Calculations on an interstitial iron atom (Fe_i) in ZrCuSiAs-type LaMnAsO with DFT (r2SCAN) yield an interstitial iron binding energy of -3.12 eV, a volume change on inserting one Fe atom of 14.3 Å^3 and a M_tot(host cell + one Fe atom) − M_tot(host cell) of 2 Bohr magnetons.